Computed values

DFT-r2SCAN predicts that C2 Hf2 Ti1 (#59) has a resistivity × MFP, worst axis of 145 ×10⁻¹⁶ Ω m².
DFT-r2SCAN gives B4 Co5 Hf2 (#69) a V_zz at the Hf nucleus of 8.59 ×10²¹ V/m², a hafnium electric field gradient (EFG) asymmetry parameter of 0.42, a magnitude of e²qQ/h at the Hf site of 700 MHz, a frequency of the uppermost Hf NQR line of 147 MHz, a V_zz at the B nucleus of 1.06 ×10²¹ V/m² and a boron electric field gradient (EFG) asymmetry parameter of 0.81.
DFT-r2SCAN predicts that Al1 Co2 Si1 (#123) has a mean Co Bader volume of 13.7 Å^3, a mean Al Bader volume of 4.2 Å^3 and a mean Si Bader volume of 11.7 Å^3.
r²SCAN+rVV10 predicts that C10H8ClMnN3O2 (#2) has a ΔE_f of -0.29 eV per atom.
DFT-r2SCAN predicts that the 193Ir Mössbauer spectrum of BaCaIr2N2 (P-4m2) has an iridium isomer shift referenced to metallic iridium of 1.77 mm/s.
DFT-HSE06 predicts that Ca4 I5 P1 (#12) has a calculated smallest valence-to-conduction band separation at the same k-point of 2.97 eV, a calculated band gap in the presence of spin-orbit coupling of 2.88 eV and a calculated SOC-corrected minimum direct gap of 2.95 eV.
r²SCAN+U predicts that Ge1 Ni1 O5 Tl2 (#11) has an energy by which FM order is favored over the best competing order of -7 meV per magnetic atom.
DFT-r2SCAN gives Ag2HgSiSe2S2 (Fmm2) a V_zz at the Ag nucleus of 5.51 ×10²¹ V/m², a silver electric field gradient (EFG) asymmetry parameter of 0.51, a V_zz at the Si nucleus of 1.13 ×10²¹ V/m², a V_zz at the Se nucleus of -25.8 ×10²¹ V/m² and a selenium electric field gradient (EFG) asymmetry parameter of 0.78.
DFT-r2SCAN predicts that C2 Sc3 Sn2 Zr1 (#156) has an imaginary dielectric function ε_2 (interband only) at 0.5 eV of 34, an imaginary dielectric function ε_2 (interband only) at 0.75 eV of 23, an imaginary dielectric function ε_2 (interband only) at 1 eV of 20, an imaginary dielectric function ε_2 (interband only) at 1.25 eV of 18, an imaginary dielectric function ε_2 (interband only) at 1.5 eV of 20 and an imaginary dielectric function ε_2 (interband only) at 2 eV of 19.
DFT-r2SCAN gives Ir1 Mg5 Rh2 (#139) a ħω_p of 4.43 eV, an rms electron group velocity at E_F of 5.82 ×10⁵ m/s, a ρλ of 15.5 ×10⁻¹⁶ Ω m², a smallest principal plasma frequency of 3.92 eV, a maximum plasma frequency of 5.31 eV and a product of bulk resistivity and mean free path (ρ_0λ) along the optimal axis of 11.2 ×10⁻¹⁶ Ω m².
DFT-r2SCAN predicts that Ca4 Cu1 Zn3 (#25) has an unscreened plasma energy of the conduction electrons of 4.65 eV, a smallest eigenvalue of the unscreened plasma frequency tensor of 3.34 eV, a lowest plasmon frequency of 10.82 eV, a localized surface plasmon resonance quality factor −ε_1/ε_2 at 633 nm of 1.5, a solar absorptance α_s (opaque) of 26 % and a visible light transmission (VLT) through a 10 nm film of 46 %.
DFT-r2SCAN predicts that CaAl2O4 (P21/c) has an electron effective mass in a direction tilted 32 degrees from the c axis of 0.43 m0, an electron effective mass along [010] of 0.43 m0 and an electron effective mass m* along a direction tilted 32° from the reciprocal axis a* of 0.46 m0.